orthorhombic Cs2Se3 (110) grown on rhombohedral NaYS2 (0001), lattice match 3; r2SCAN+rVV10 with HSE06 band edges; valence band lineup (Cs2Se3 measured from NaYS2): 0.681 eV; conduction band lineup (Cs2Se3 measured from NaYS2): -0.862 eV
MnO7TeV2 in P-1; r2SCAN+U; hole effective mass at 14° from the b axis: 3.2 m_e; mh at 13° to [100]: 12 m_e; valence-band hole effective mass at an angle of 7° to the reciprocal axis c*: 24 m_e
FO3V2 in Amm2, 300 K; r2SCAN+U; lattice thermal conductivity along the a axis: 25 W m⁻¹ K⁻¹; κ_lat (b axis): 17 W m⁻¹ K⁻¹; c-axis lattice thermal conductivity: 8.8 W m⁻¹ K⁻¹
CuAu (101) on top of AlF3 (01−12); r2SCAN+rVV10 (remark: this method failed a lab check: a work of adhesion's change between two substrates); separation work: 0.50 J/m^2; min(W_sep, 2γ_metal): 0.50 J/m^2; wetting angle θ: 130 °
F6H3OSb in I213; r2SCAN+rVV10; absolute value of the nuclear quadrupole coupling constant of oxygen: 9.66 MHz; highest O NQR frequency: 2.90 MHz; main component Vzz of the EFG tensor at H: 2.97 ×10²¹ V/m²; EFG asymmetry parameter η at the H site: 0.16; absolute value of the nuclear quadrupole coupling constant of hydrogen: 0.205 MHz; highest H NQR frequency: 0.162 MHz
NiO10U3 in P-1; r2SCAN+U; maximum spin moment within an atomic sphere: 1.69 μ_B
AlAuS2 in Pccm; r2SCAN+rVV10; enthalpy of formation: -0.8 eV per atom
S3Sb2 in P21/m; r2SCAN with spin–orbit coupling (remark: The undoped crystal's own electrons and holes change the coefficient by 10 μV/K or more up to 10¹⁸ per cm³ at 900 K, and the second set's often at heavier doping and lower temperature too. Those values hang on the gap, and on giving electrons and holes the same relaxation time. r2SCAN usually makes a gap too narrow); 600 K thermoelectric power (TEP) without doping: -132 μV/K; 900 K thermoelectric power (TEP) without doping: -107 μV/K
Al2LaMgNi2 in P-3m1, in the MgLaNi2Ga2 lattice; GGA-PBEsol; theoretical energy band gap: 0.0 eV
Zn8S5Se2Te in P3m1, +1.5% biaxial strain in the (0001) plane, other dimensions held; HSE06; strong-absorption onset (α = 10 μm⁻¹): 3.805 eV; optical reflectivity at a wavelength of 589 nm: 18.86 %; n(589 nm): 2.535; extinction coefficient κ (λ = 589 nm): 0.011; n(193 nm): 2.992; extinction coefficient κ (λ = 193 nm): 1.976
Nb2O5Zr in R-3; r²SCAN; ΔE vs. competing phases: 77 meV/atom; E_coh: 7.04 eV per atom
Ni3Sc2Si4 in Cmce; r²SCAN; ρλ along the worst axis: 22.5 ×10⁻¹⁶ Ω m²
Mo2GaC MAX phase in P63/mmc, +2% uniaxial strain along [1-100]; r²SCAN; V/N: 13 A^3/atom
Al10O19Si2 in Pm; r²SCAN; largest component of the Pockels tensor: 0.86 pm/V; maximum electro-optic figure of merit n³r: 3.58 pm/V; maximum electro-optic figure of merit n³r/ε (ε along the field): 0.60 pm/V
Zr2CoPtCu2Sn2 in P-4m2; MACE-MPA-0 (machine-learned potential); V/N: 17 A^3/atom
Pb3O4 in Pbam; HSE06; longest O bond length in the first coordination shell: 2.501 Å